DFT-LDA gives calcite-type GaBO3 a volume of the unit cell (hexagonal axes, 30 atoms) of 255.0 Å³.
MACE-MPA-0 (machine-learned potential) gives V3W5 (Im-3m) a unit cell volume (Z = 2) of 242.4 Å³.
GGA-PBEsol predicts that Cu1 Ge1 N1 O1 (Pmc21) has a cell volume of 105.8 Å³ and a number of formula units Z of 2.
r2SCAN0 predicts that Sr2SnSe5 (P21212) has a unit cell volume (Z = 8) of 1762 Å³.
r2SCAN+rVV10 gives Be2SnSiAs4 (Pc) a unit-cell volume of 325.4 Å³ and a number of formula units Z of 2.
DFT-LDA predicts that ZrTi2NiSi4 (Pmm2) has a unit cell volume of 113.7 Å³ and a number of formula units Z of 1.
r²SCAN gives TlGaTe2 (thallium gallium telluride) (I4/mcm) a unit-cell volume of 508.1 Å³ and a number of atoms in the cell of 16.
GGA-PBEsol predicts that PdPt4 (C2/m) has a unit cell volume of 149.0 Å³ and a number of formula units Z of 2.